r²SCAN+U run on La₂FeGaO₆ (P2₁/c) finished: C46 = 2.7 GPa
r2SCAN run on Sm₄Mg₇Ge₆ (C2/m) finished: C44 = 51.5 GPa, C55 = 43.2 GPa, C66 = 55.1 GPa, C15 = 11.1 GPa, C25 = -8.4 GPa, C35 = -1.1 GPa
r2SCAN run on Ba₂Pt₂Au (Immm) finished: C11 = 116 GPa, C12 = 67.0 GPa, C13 = 42.8 GPa, C22 = 119 GPa, C23 = 44.4 GPa, C33 = 96.6 GPa
r²SCAN+rVV10 and r²SCAN run on CuGa₅Te₈ (C2) finished: C46 = 0.0 GPa
r2SCAN run on PtAlO2 (R-3m) finished: C11 = 407 GPa, C12 = 137 GPa, C13 = 92.7 GPa, C33 = 738 GPa, C44 = 72.3 GPa, C14 = 4.0 GPa
r2SCAN run on HfPdPtIn (F4̄3m) finished: C11 = 191 GPa, C12 = 165 GPa, C44 = 70.2 GPa
r2SCAN run on Mg₂MnAl₃ (Cmcm) finished: C11 = 143 GPa, C12 = 41.1 GPa, C13 = 37.1 GPa, C22 = 145 GPa, C23 = 17.5 GPa, C33 = 157 GPa
r²SCAN+rVV10 run on AsO₂ (arsenic dioxide) (P1̄) finished: C24 = -3.1 GPa, C25 = -8.8 GPa, C26 = 12.3 GPa, C34 = -35.7 GPa, C35 = 7.0 GPa, C36 = -4.9 GPa
r²SCAN+rVV10 run on CoFeSe₄ (P2/m) finished: C44 = 37.1 GPa, C55 = 13.1 GPa, C66 = 14.7 GPa, C15 = -2.8 GPa, C25 = -7.5 GPa, C35 = 8.5 GPa
r2SCAN run on GdAl (Pbcm) finished: C11 = 132 GPa, C12 = 36.2 GPa, C13 = 28.7 GPa, C22 = 131 GPa, C23 = 30.5 GPa, C33 = 112 GPa
r2SCAN run on Ni₃IrSb₈ (P2/m) finished: C11 = 139 GPa, C12 = 100 GPa, C13 = 61.8 GPa, C22 = 148 GPa, C23 = 45.9 GPa, C33 = 221 GPa
r2SCAN run on LaMnNi2 (R-3m) finished: C11 = 149 GPa, C12 = 48.3 GPa, C13 = 55.9 GPa, C33 = 124 GPa, C44 = 20.2 GPa, C14 = -3.3 GPa
r2SCAN run on Ta4Nb2Mo (P-1) finished: C11 = 262 GPa, C12 = 173 GPa, C13 = 164 GPa, C22 = 268 GPa, C23 = 172 GPa, C33 = 273 GPa
r2SCAN run on Bi₆O₅F₈ (P1) finished: C45 = -3.6 GPa, C46 = -1.2 GPa, C56 = -0.9 GPa
r2SCAN run on TaCuZn (I4mm) finished: C11 = 265 GPa, C12 = 116 GPa, C13 = 132 GPa, C33 = 203 GPa, C44 = 117 GPa, C66 = 51.5 GPa
r2SCAN run on Zn2GaAl5 (Cmcm) finished: C44 = 26.8 GPa, C55 = 20.8 GPa, C66 = 18.9 GPa